DFT results

Crystal  Space group  Theory  Result  experiment
stillwellite-type LBGO  P3_1  DFT-r2SCAN  ion-clamped dielectric constant 3.45; ε_0 − ε_∞ 8.00; n 1.86; optical birefringence 0.031; electronic zero-frequency reflectivity R(0) 0.090; electronic dipole polarizability 10.5 Å³ per formula unit  LaGeBO5 (phase not stated): refractive index = 1.8201 (single crystal, at 589.3 nm, in the basal plane, 296 K, undoped)
orthorhombic lithium nickel orthosilicate  Pmn2_1  r2SCAN+U  total magnetic moment per atom 0.00 μ_B/atom  -